Bi₄Ti₇ (C2/m) was studied in r2SCAN, where its energy above the convex hull equals 54 meV/atom, its cohesion energy equals 4.01 eV per atom, its D(EF) equals 0.61 per eV per atom, its unrenormalised electronic heat capacity coefficient equals 15.8 mJ/(mol K²), its ρ equals 8.26 g/cc and its formation energy with SOC equals -0.164 eV per atom.
Ta3N5 (Cmcm) was studied in r²SCAN, harmonic, at constant volume, where its harmonic heat capacity CV at 298 K (r2SCAN) equals 143.2 J/(mol K).
TiRh4Zn2Al (P4/mmm) was studied in r2SCAN, where its energy above the convex hull equals 0.0 meV/atom, its cohesion energy equals 4.99 eV per atom, its D(EF) equals 0.21 per eV per atom, its unrenormalised electronic heat capacity coefficient equals 4.00 mJ/(mol K²) and its ρ equals 9.49 g/cc.
Y3Mg2Cu7 (R-3m) was studied in r2SCAN, where its energy above the convex hull equals 95 meV/atom, its cohesion energy equals 3.72 eV per atom, its D(EF) equals 0.63 per eV per atom, its unrenormalised electronic heat capacity coefficient equals 17.8 mJ/(mol K²) and its ρ equals 6.16 g/cc.
Within r2SCAN, N₃Pu₂Tc (Immm) is found to have an energy above the convex hull of 0.0 meV/atom, a cohesion energy of 5.70 eV per atom, a D(EF) of 0.65 per eV per atom, an unrenormalised electronic heat capacity coefficient of 9.24 mJ/(mol K²), a ρ of 12.81 g/cc and a formation energy with SOC of -1.215 eV per atom.
Within r2SCAN, NiFeSe4 (P21/c) is found to have a phonon entropy at 50 K of 10.2 J/(mol K), a phonon entropy at 100 K of 48.6 J/(mol K), a phonon entropy at 200 K of 124.2 J/(mol K), a phonon entropy at 298 K of 178.2 J/(mol K), a phonon entropy at 600 K of 278.4 J/(mol K) and a phonon entropy at 1000 K of 354.0 J/(mol K).
Within PBEsol+DMFT, Ti4HfC4 (I4/m) is found to have a linear specific heat coefficient γ of 5.598 mJ/(mol K²).
NbS₆V₂ (R-3) was studied in PBEsol+DMFT, where its linear specific heat coefficient γ equals 31.941 mJ/(mol K²).